Task: estimate the HSE result for Al₃V₂ in C2/m (-1% [001] uniaxial strain).
Answer: volume 14.2 Å³/atom

Q: What does GGA-PBEsol give for HfGeO4 in Cmmm?
A: The density is 7.983 g/cm³, the mean distance to the nearest neighbour is 1.937 Å, the lattice constant a is 6.500 Å, the lattice constant b is 6.627 Å, the lattice constant c is 3.043 Å and the mean distance from the Hf site to its 6 nearest neighbours is 2.056 Å.

Q: What does r²SCAN give for Na₃OS₃V in Cmc2₁ (at T = 300 K)?
A: The frequency below which heat is carried in 100 nm grains (50%) is 48 cm-1 and the frequency below which heat is carried in 100 nm grains (90%) is 221 cm-1.

Q: What does r²SCAN give for Pd₄Si₄Sr in I4/m?
A: The unscreened plasma energy of free electrons is 2.51 eV, the least unscreened plasma energy over polarisations is 2.18 eV, the lowest plasmon is 14.69 eV, the sunlight absorbed by an opaque piece is 55 %, the daylight through a 10 nm film is 21 % and the width of hyperbolic range is 0.00 eV.

Q: What does r2SCAN+U give for trirutile-type nickel tantalate?
A: The gain of a spin spiral over the lowest collinear order is 0.0 meV per magnetic atom, the twist of the spin spiral is 0 ° per nm and the angle from collinear of the spiral's nearest spins that turn is 0.00 °.

Task: estimate the r2SCAN+rVV10 result for C₁₆H₂₈CuN₄O₁₄ in P1̄.
Answer: magnetisation 0.022 T

Q: What does r²SCAN give for Ga₃OZr₅ in P6₃/mcm?
A: The field gradient Vzz (Ga) is 5.32 ×10²¹ V/m², the field gradient's asymmetry (Ga) is 0.00, the quadrupole coupling size (Ga) is 22.0 MHz, the highest NQR line (Ga) is 11.0 MHz, the field gradient Vzz (O) is -0.38 ×10²¹ V/m² and the field gradient's asymmetry (O) is 0.00.

Task: estimate the r2SCAN+rVV10 result for Ag2Te2Se5 in Ima2.
Answer: mean Bader charge (Ag) 0.34 e, mean Bader charge (Te) 0.80 e and mean Bader charge (Se) -0.45 e

Q: What does r²SCAN give for Cu₂InY₂ (100) in P4/mbm (terminated by Y over Cu)?
A: The tensile surface stress averaged over directions is 0.9 N/m.

Q: What does HSE give for Al₃Fe₂H₂KO₁₂Si₂ in P1?
A: The calculated band gap is 3.80 eV.

Task: estimate the r²SCAN result for Hg₂Na₃ in P4₂/mnm.
Answer: states at the Fermi level per eV per atom of its element (Hg 5d) 0.006

Q: What does r2SCAN+U give for VO(SeO3) in P21/c (remark: without LO-TO splitting)?
A: The top optical phonon is 897 cm-1.